DFT results

formula & symmetry & theory & result \\
\hline
DyRuAsO & P4/nmm & DFT (r2SCAN) & Fermi-level DOS projected onto Dy 5d orbitals (per eV per Dy atom) 0.058; Fermi-level DOS projected onto Ru 4d orbitals (per eV per Ru atom) 0.71; Fermi-level DOS projected onto As 4s orbitals (per eV per As atom) 0.001; Fermi-level DOS projected onto As 4p orbitals (per eV per As atom) 0.11; Fermi-level DOS projected onto O 2p orbitals (per eV per O atom) 0.013 \\
Ir$_{2}$RhFe$_{3}$ & Cmmm & DFT (r2SCAN) & Fermi-level DOS projected onto Fe 3d orbitals (per eV per Fe atom) 0.21; Fermi-level DOS projected onto Rh 4d orbitals (per eV per Rh atom) 0.49; Fermi-level DOS projected onto Ir 5d orbitals (per eV per Ir atom) 0.21 \\
Zn$_{2}$Ag$_{2}$Mg$_{7}$ & Imm2 & DFT (r2SCAN) & Fermi-level DOS projected onto Ag 4d orbitals (per eV per Ag atom) 0.023; Fermi-level DOS projected onto Zn 3d orbitals (per eV per Zn atom) 0.004 \\
PdRhLa$_{2}$P$_{2}$O$_{2}$ & P$\bar{4}$m2 & DFT (r2SCAN) & Fermi-level DOS projected onto La 5d orbitals (per eV per La atom) 0.15; Fermi-level DOS projected onto La 4f orbitals (per eV per La atom) 0.044; Fermi-level DOS projected onto Rh 4d orbitals (per eV per Rh atom) 0.82; Fermi-level DOS projected onto Pd 4d orbitals (per eV per Pd atom) 0.40; Fermi-level DOS projected onto P 3p orbitals (per eV per P atom) 0.50; Fermi-level DOS projected onto O 2p orbitals (per eV per O atom) 0.029 \\
Co$_{2}$Mn & Fd$\bar{3}$m & DFT (r2SCAN) & Fermi-level DOS projected onto Mn 3d orbitals (per eV per Mn atom) 0.29; Fermi-level DOS projected onto Co 3d orbitals (per eV per Co atom) 0.92 \\